DFT results

Compound; Symmetry; Functional; Remark; Result
VBiF6; No. 148; AM05; doubtful: it includes the strain energy of another functional's geometry; formation energy -2.5 eV per atom
Pd2Ru3Nb3; No. 47; r2SCAN; -; "L* 84; CIELAB a* -2; CIE 1976 b* coordinate 4; chroma (C*ab) 4"
SrMgGe2; Pnma; r2SCAN; -; N(EF) 0.26 per eV per atom
Sr3Ga2Sn3; Cmcm; r2SCAN; -; "intensity reflection coefficient at 450 nm 56 %; intensity reflection coefficient at 550 nm 53 %; intensity reflection coefficient at 633 nm 49 %; intensity reflection coefficient at 650 nm 49 %"